Computed values

Calculations on AuNi4Nb (space group F-43m, cubic) with r2SCAN yield a CIE 1976 lightness of 80, a CIELAB a* of 0.00, a CIELAB b* of -2 and a C* (CIELAB color) of 2. Calculations on Y6Rh5Pt (space group Cmmm) with r2SCAN yield a CIE 1976 lightness of 73, a CIELAB a* of 7, a CIELAB b* of 15 and a C* (CIELAB color) of 16. With r2SCAN, we obtain for Ca2Cu2Ge (space group C2/c) a CIE 1976 lightness of 80, a CIELAB a* of 0.00, a CIELAB b* of 5 and a C* (CIELAB color) of 5. With r2SCAN, we obtain for BaIr4Ga6 (space group P-6m2) a CIE 1976 lightness of 82, a CIELAB a* of 0.00, a CIELAB b* of 5 and a C* (CIELAB color) of 5. With r2SCAN, we obtain for RhCuIn2 (space group P4/mmm) a CIE 1976 lightness of 71, a CIELAB a* of 1, a CIELAB b* of -2 and a C* (CIELAB color) of 2. Calculations on Ga2AgCu2Sc (space group P-3m1, trigonal) with r2SCAN yield a CIE 1976 lightness of 79, a CIELAB a* of 4, a CIELAB b* of 7 and a C* (CIELAB color) of 8. With r2SCAN, we obtain for CuMg3Y (space group Cmmm, orthorhombic) a CIE 1976 lightness of 86, a CIELAB a* of 0.00, a CIELAB b* of 6 and a C* (CIELAB color) of 6. With r2SCAN, we obtain for CuZrHfGe4 (space group Cmcm, orthorhombic) a CIE 1976 lightness of 79, a CIELAB a* of 1, a CIELAB b* of 4 and a C* (CIELAB color) of 4. With r2SCAN+rVV10, we obtain for PtLa4PS2 (space group P2/m, monoclinic) a CIE 1976 lightness of 53, a CIELAB a* of -5, a CIELAB b* of -7 and a C* (CIELAB color) of 9. With r2SCAN, we obtain for BaNiSn2 (space group R-3m) a CIE 1976 lightness of 67, a CIELAB a* of -2, a CIELAB b* of -6 and a C* (CIELAB color) of 6. With r2SCAN, we obtain for Ga4NiMg (space group Cmcm, orthorhombic) a CIE 1976 lightness of 87, a CIELAB a* of -1, a CIELAB b* of 2 and a C* (CIELAB color) of 2. With r2SCAN+rVV10, we obtain for uranium monobismuthide (space group R-3m, rhombohedral) a CIE 1976 lightness of 68, a CIELAB a* of 0.00, a CIELAB b* of -1 and a C* (CIELAB color) of 1. With r2SCAN, we obtain for Ni2Ca3Ge8 (space group Cmmm, orthorhombic) a CIE 1976 lightness of 80, a CIELAB a* of 1, a CIELAB b* of 0.00 and a C* (CIELAB color) of 1. With r2SCAN, we obtain for Sc4AuSe2S (space group P2/m, monoclinic) a CIE 1976 lightness of 73, a CIELAB a* of -4, a CIELAB b* of 11 and a C* (CIELAB color) of 11. With r2SCAN+rVV10, we obtain for PaSe5 (space group Cmcm) a CIE 1976 lightness of 62, a CIELAB a* of 0.00, a CIELAB b* of -5 and a C* (CIELAB color) of 5. Calculations on RhBa2P (space group Amm2, orthorhombic) with r2SCAN+rVV10 yield a CIE 1976 lightness of 71, a CIELAB a* of -2, a CIELAB b* of -3 and a C* (CIELAB color) of 3.